First-principles data

1. KCuZnO2 (C2/m): PBEsol unit cell volume (20 atoms) 301.8 Å³
2. Be8Se9 (C2, no. 5): r2SCAN+rVV10 unit cell volume (34 atoms) 602.1 Å³, volume per atom 17.71 Å³
3. 1T-LiTiSe2: MACE-MPA-0 (machine-learned potential) unit-cell volume 74.48 Å³, number of formula units Z 1
4. Fe2AlB2 MAB phase: r²SCAN volume of the unit cell (10 atoms) 90.60 Å³
5. Ba2LaSbO6 (R-3, no. 148): GAM unit-cell volume (hexagonal axes) 498.6 Å³, number of atoms in the cell 30, volume per atom 16.62 Å³
6. Sr2AuP (R-3m, no. 166): TPSS cell volume (hexagonal axes) 381.2 Å³, number of formula units Z 3, volume per atom 31.77 Å³
7. NbCu4 (I4/m): PET-OMat-S (machine-learned potential) conventional cell volume 132.1 Å³, number of atoms in the cell 10, volume per atom 13.21 Å³
8. Rh2CuAl (P4/mmm, no. 123): r²SCAN volume of the unit cell (4 atoms) 51.69 Å³
9. SnSiO4 (Cmmm, no. 65): PBE cell volume 123.4 Å³, number of formula units Z 2, volume per atom 10.28 Å³
10. Na2ZnGe2S6 (Cc, no. 9): rVV10 unit cell volume (Z = 4) 1030 Å³
11. CdHgZnSe3 (Imm2, no. 44): r²SCAN unit cell volume 323.5 Å³, number of atoms in the cell 12, volume per atom 26.96 Å³
12. Fe2Co2Cu5Au3 (Cm, no. 8): MACE-MPA-0 (machine-learned potential) cell volume V (Z = 2) 325.5 Å³, volume per atom 13.56 Å³
13. SnPbS2 (P4/mmm): PBEsol cell volume 98.96 Å³, number of formula units Z 1
14. Se (Pbam): SevenNet-l3i5 (machine-learned potential) (remark: doubtful: it relaxed to a cell whose proportions differ from the given one's by over 8%) unit cell volume 105.8 Å³, number of atoms in the cell 4
15. Y2ScAlN4 (P2/m, no. 10): PBE unit cell volume 99.46 Å³, number of atoms in the cell 8
16. Pb4Sn3Te7 (R3m, no. 160): PET-OMat-S (machine-learned potential) conventional cell volume (hexagonal axes) 1443 Å³, number of atoms in the cell 42